Computed values

According to r2SCAN+rVV10, Ca<sub>3</sub>Te<sub>2</sub>Se in Immm, #71 has a vibrational entropy (50 K) of 28.2 J/(mol K), a vibrational entropy (100 K) of 87.0 J/(mol K), a vibrational entropy (200 K) of 174.0 J/(mol K), a vibrational entropy (298 K) of 230.4 J/(mol K), a vibrational entropy (600 K) of 333.0 J/(mol K) and a vibrational entropy (1000 K) of 408.6 J/(mol K).
According to r2SCAN+U, FeAsO4 in Imma has a vibrational entropy (50 K) of 5.4 J/(mol K), a vibrational entropy (100 K) of 24.0 J/(mol K), a vibrational entropy (200 K) of 68.4 J/(mol K), a vibrational entropy (298 K) of 106.8 J/(mol K), a vibrational entropy (600 K) of 193.2 J/(mol K) and a vibrational entropy (1000 K) of 264.6 J/(mol K). In the lab, FeAsO4 (phase not stated) shows a standard entropy of 161.54 J/(mol K) (298 K).
According to r²SCAN, Na<sub>2</sub>S<sub>2</sub>O<sub>3</sub> in P2<sub>1</sub>/c, #14 has a vibrational entropy (50 K) of 16.1 J/(mol K), a vibrational entropy (100 K) of 53.9 J/(mol K), a vibrational entropy (200 K) of 119.0 J/(mol K), a vibrational entropy (298 K) of 167.3 J/(mol K), a vibrational entropy (600 K) of 269.5 J/(mol K) and a vibrational entropy (1000 K) of 352.8 J/(mol K). Experiment gives it a standard entropy of 155 J/(mol K) (298 K).
According to r2SCAN+U, the nickel cobalt fluoride Ni<sub>3</sub>CoF<sub>8</sub> in C222, #21 has a vibrational entropy (50 K) of 17 J/(mol K), a vibrational entropy (100 K) of 65 J/(mol K), a vibrational entropy (200 K) of 176 J/(mol K), a vibrational entropy (298 K) of 269 J/(mol K), a vibrational entropy (600 K) of 460 J/(mol K) and a vibrational entropy (1000 K) of 608 J/(mol K).
At the r2SCAN+rVV10 level, the silver tin arsenide AgSn<sub>2</sub>As<sub>3</sub> in Cc, #9 shows a vibrational entropy (50 K) of 43.2 J/(mol K), a vibrational entropy (100 K) of 99.6 J/(mol K), a vibrational entropy (200 K) of 184.2 J/(mol K), a vibrational entropy (298 K) of 240.0 J/(mol K), a vibrational entropy (600 K) of 342.0 J/(mol K) and a vibrational entropy (1000 K) of 418.2 J/(mol K).
According to r2SCAN+rVV10, YPSe<sub>2</sub>S<sub>2</sub> in P-1, #2 has a vibrational entropy (50 K) of 24.0 J/(mol K), a vibrational entropy (100 K) of 67.2 J/(mol K), a vibrational entropy (200 K) of 137.4 J/(mol K), a vibrational entropy (298 K) of 187.8 J/(mol K), a vibrational entropy (600 K) of 285.6 J/(mol K) and a vibrational entropy (1000 K) of 360.6 J/(mol K).
According to r2SCAN+rVV10, V<sub>2</sub>MgO<sub>2</sub>F<sub>8</sub> in C2/m, #12 has a vibrational entropy (50 K) of 26 J/(mol K), a vibrational entropy (100 K) of 81 J/(mol K), a vibrational entropy (200 K) of 191 J/(mol K), a vibrational entropy (298 K) of 282 J/(mol K), a vibrational entropy (600 K) of 476 J/(mol K) and a vibrational entropy (1000 K) of 633 J/(mol K).
According to r²SCAN, garnet-type Rh<sub>2</sub>Ca<sub>3</sub>Ge<sub>3</sub>O<sub>12</sub> has a vibrational entropy (50 K) of 14 J/(mol K), a vibrational entropy (100 K) of 68 J/(mol K), a vibrational entropy (200 K) of 214 J/(mol K), a vibrational entropy (298 K) of 346 J/(mol K), a vibrational entropy (600 K) of 640 J/(mol K) and a vibrational entropy (1000 K) of 880 J/(mol K).
According to r2SCAN+rVV10, Ca6Te5 in C2/m has a vibrational entropy (50 K) of 64 J/(mol K), a vibrational entropy (100 K) of 178 J/(mol K), a vibrational entropy (200 K) of 341 J/(mol K), a vibrational entropy (298 K) of 444 J/(mol K), a vibrational entropy (600 K) of 634 J/(mol K) and a vibrational entropy (1000 K) of 772 J/(mol K).
At the r²SCAN level, Ca2Al2SiO7 in P21 shows a vibrational entropy (50 K) of 11 J/(mol K), a vibrational entropy (100 K) of 46 J/(mol K), a vibrational entropy (200 K) of 127 J/(mol K), a vibrational entropy (298 K) of 199 J/(mol K), a vibrational entropy (600 K) of 366 J/(mol K) and a vibrational entropy (1000 K) of 508 J/(mol K). As measured, Ca2Al2SiO7 (gehlenite, P-421m) has a standard entropy of 210.1 J/(mol K) (298.15 K).
According to r2SCAN+rVV10, the zinc tin telluride Zn<sub>2</sub>SnTe<sub>4</sub> in P-42m, #111 has a vibrational entropy (50 K) of 56.7 J/(mol K), a vibrational entropy (100 K) of 133.0 J/(mol K), a vibrational entropy (200 K) of 237.3 J/(mol K), a vibrational entropy (298 K) of 303.8 J/(mol K), a vibrational entropy (600 K) of 424.2 J/(mol K) and a vibrational entropy (1000 K) of 512.4 J/(mol K).
According to r²SCAN, intermetallic Rb<sub>2</sub>In<sub>3</sub> in I4/mmm, #139 has a vibrational entropy (50 K) of 76.5 J/(mol K), a vibrational entropy (100 K) of 146.0 J/(mol K), a vibrational entropy (200 K) of 227.0 J/(mol K), a vibrational entropy (298 K) of 275.5 J/(mol K), a vibrational entropy (600 K) of 362.0 J/(mol K) and a vibrational entropy (1000 K) of 426.0 J/(mol K).
At the r²SCAN level, Na3SbO3 in I-43m shows a vibrational entropy (50 K) of 11.9 J/(mol K), a vibrational entropy (100 K) of 46.2 J/(mol K), a vibrational entropy (200 K) of 117.6 J/(mol K), a vibrational entropy (298 K) of 172.9 J/(mol K), a vibrational entropy (600 K) of 283.5 J/(mol K) and a vibrational entropy (1000 K) of 370.3 J/(mol K).
At the r²SCAN level, CuCrHfS4 in Imma shows a vibrational entropy (50 K) of 18.9 J/(mol K), a vibrational entropy (100 K) of 59.5 J/(mol K), a vibrational entropy (200 K) of 138.6 J/(mol K), a vibrational entropy (298 K) of 198.1 J/(mol K), a vibrational entropy (600 K) of 312.9 J/(mol K) and a vibrational entropy (1000 K) of 400.4 J/(mol K).
At the r²SCAN level, the barium ruthenium oxide Ba<sub>5</sub>Ru<sub>2</sub>O<sub>10</sub> in C222<sub>1</sub>, #20 shows a vibrational entropy (50 K) of 54 J/(mol K), a vibrational entropy (100 K) of 158 J/(mol K), a vibrational entropy (200 K) of 333 J/(mol K), a vibrational entropy (298 K) of 464 J/(mol K), a vibrational entropy (600 K) of 733 J/(mol K) and a vibrational entropy (1000 K) of 942 J/(mol K).
According to r²SCAN, SnHgCu<sub>2</sub>Se<sub>2</sub>S<sub>2</sub> in C2, #5 has a vibrational entropy (50 K) of 55.2 J/(mol K), a vibrational entropy (100 K) of 128.0 J/(mol K), a vibrational entropy (200 K) of 237.6 J/(mol K), a vibrational entropy (298 K) of 310.4 J/(mol K), a vibrational entropy (600 K) of 445.6 J/(mol K) and a vibrational entropy (1000 K) of 546.4 J/(mol K).
At the r²SCAN level, SrCaZnP2 in Cmc21 shows a vibrational entropy (50 K) of 14.5 J/(mol K), a vibrational entropy (100 K) of 50.0 J/(mol K), a vibrational entropy (200 K) of 113.5 J/(mol K), a vibrational entropy (298 K) of 158.0 J/(mol K), a vibrational entropy (600 K) of 241.5 J/(mol K) and a vibrational entropy (1000 K) of 304.5 J/(mol K).
At the r2SCAN+rVV10 level, CeSe2Br2 in C2/m shows a vibrational entropy (50 K) of 44.0 J/(mol K), a vibrational entropy (100 K) of 100.0 J/(mol K), a vibrational entropy (200 K) of 174.5 J/(mol K), a vibrational entropy (298 K) of 221.5 J/(mol K), a vibrational entropy (600 K) of 307.0 J/(mol K) and a vibrational entropy (1000 K) of 370.5 J/(mol K).
At the r²SCAN level, Ba3Sc2O5Te in P4/mmm shows a vibrational entropy (50 K) of 35 J/(mol K), a vibrational entropy (100 K) of 106 J/(mol K), a vibrational entropy (200 K) of 224 J/(mol K), a vibrational entropy (298 K) of 315 J/(mol K), a vibrational entropy (600 K) of 491 J/(mol K) and a vibrational entropy (1000 K) of 628 J/(mol K).
According to r2SCAN+U, the strontium iron fluoride SrFeF<sub>5</sub> in C2/c, #15 has a vibrational entropy (50 K) of 20.3 J/(mol K), a vibrational entropy (100 K) of 61.6 J/(mol K), a vibrational entropy (200 K) of 135.8 J/(mol K), a vibrational entropy (298 K) of 191.8 J/(mol K), a vibrational entropy (600 K) of 304.5 J/(mol K) and a vibrational entropy (1000 K) of 391.3 J/(mol K).
At the r2SCAN+rVV10 level, TlErTe2 in R-3m shows a vibrational entropy (50 K) of 46.8 J/(mol K), a vibrational entropy (100 K) of 100.4 J/(mol K), a vibrational entropy (200 K) of 164.8 J/(mol K), a vibrational entropy (298 K) of 203.6 J/(mol K), a vibrational entropy (600 K) of 272.8 J/(mol K) and a vibrational entropy (1000 K) of 323.6 J/(mol K).
According to r²SCAN, Na4RuH6 in R-3c has a vibrational entropy (50 K) of 18 J/(mol K), a vibrational entropy (100 K) of 59 J/(mol K), a vibrational entropy (200 K) of 132 J/(mol K), a vibrational entropy (298 K) of 189 J/(mol K), a vibrational entropy (600 K) of 322 J/(mol K) and a vibrational entropy (1000 K) of 442 J/(mol K).
According to r2SCAN+rVV10, LiOH in P4/nmm, #129 has a vibrational entropy (50 K) of 2.4 J/(mol K), a vibrational entropy (100 K) of 8.4 J/(mol K), a vibrational entropy (200 K) of 24.9 J/(mol K), a vibrational entropy (298 K) of 41.4 J/(mol K), a vibrational entropy (600 K) of 79.8 J/(mol K) and a vibrational entropy (1000 K) of 112.2 J/(mol K). As measured, LiOH (P4/nmm) has a standard entropy of 42.8 J/(mol K) (tetragonal, 298 K).
At the r2SCAN+rVV10 level, Sn7Te10 in R-3m shows a vibrational entropy (50 K) of 160 J/(mol K), a vibrational entropy (100 K) of 376 J/(mol K), a vibrational entropy (200 K) of 646 J/(mol K), a vibrational entropy (298 K) of 809 J/(mol K), a vibrational entropy (600 K) of 1103 J/(mol K) and a vibrational entropy (1000 K) of 1319 J/(mol K).
According to r2SCAN+rVV10, SbTe in P-3m1, #164 has a vibrational entropy (50 K) of 19.0 J/(mol K), a vibrational entropy (100 K) of 44.6 J/(mol K), a vibrational entropy (200 K) of 76.4 J/(mol K), a vibrational entropy (298 K) of 95.8 J/(mol K), a vibrational entropy (600 K) of 130.4 J/(mol K) and a vibrational entropy (1000 K) of 155.8 J/(mol K).
At the r²SCAN level, intermetallic TiFeIrGa in F-43m, #216 shows a vibrational entropy (50 K) of 5.6 J/(mol K), a vibrational entropy (100 K) of 28.0 J/(mol K), a vibrational entropy (200 K) of 75.6 J/(mol K), a vibrational entropy (298 K) of 110.8 J/(mol K), a vibrational entropy (600 K) of 177.2 J/(mol K) and a vibrational entropy (1000 K) of 227.2 J/(mol K).
According to r²SCAN, the europium iridium silicide EuIrSi<sub>3</sub> in I4mm, #107 has a vibrational entropy (50 K) of 13.0 J/(mol K), a vibrational entropy (100 K) of 45.5 J/(mol K), a vibrational entropy (200 K) of 103.5 J/(mol K), a vibrational entropy (298 K) of 146.0 J/(mol K), a vibrational entropy (600 K) of 228.5 J/(mol K) and a vibrational entropy (1000 K) of 291.0 J/(mol K).
At the r²SCAN level, the sodium niobium sulfide NaNbS<sub>2</sub> in P6<sub>3</sub>/mmc, #194 shows a vibrational entropy (50 K) of 4.4 J/(mol K), a vibrational entropy (100 K) of 21.6 J/(mol K), a vibrational entropy (200 K) of 63.2 J/(mol K), a vibrational entropy (298 K) of 96.4 J/(mol K), a vibrational entropy (600 K) of 161.2 J/(mol K) and a vibrational entropy (1000 K) of 211.2 J/(mol K).
At the r2SCAN+rVV10 level, C<sub>12</sub>H<sub>24</sub>INaO<sub>6</sub> in R-3, #148 shows a vibrational entropy (50 K) of 70 J/(mol K), a vibrational entropy (100 K) of 167 J/(mol K), a vibrational entropy (200 K) of 317 J/(mol K), a vibrational entropy (298 K) of 444 J/(mol K), a vibrational entropy (600 K) of 788 J/(mol K) and a vibrational entropy (1000 K) of 1157 J/(mol K).
According to r2SCAN+U, RbCr(C2O4)2·2H2O in C2/m has a vibrational entropy (50 K) of 42 J/(mol K), a vibrational entropy (100 K) of 108 J/(mol K), a vibrational entropy (200 K) of 224 J/(mol K), a vibrational entropy (298 K) of 320 J/(mol K), a vibrational entropy (600 K) of 546 J/(mol K) and a vibrational entropy (1000 K) of 750 J/(mol K).
At the r²SCAN level, the barium iridium oxide Ba<sub>4</sub>Ir<sub>3</sub>O<sub>10</sub> in P2<sub>1</sub>/c, #14 shows a vibrational entropy (50 K) of 51 J/(mol K), a vibrational entropy (100 K) of 146 J/(mol K), a vibrational entropy (200 K) of 313 J/(mol K), a vibrational entropy (298 K) of 442 J/(mol K), a vibrational entropy (600 K) of 707 J/(mol K) and a vibrational entropy (1000 K) of 916 J/(mol K).
According to r²SCAN, SrAl4O7 in Pmn21 has a vibrational entropy (50 K) of 18 J/(mol K), a vibrational entropy (100 K) of 56 J/(mol K), a vibrational entropy (200 K) of 134 J/(mol K), a vibrational entropy (298 K) of 205 J/(mol K), a vibrational entropy (600 K) of 370 J/(mol K) and a vibrational entropy (1000 K) of 511 J/(mol K).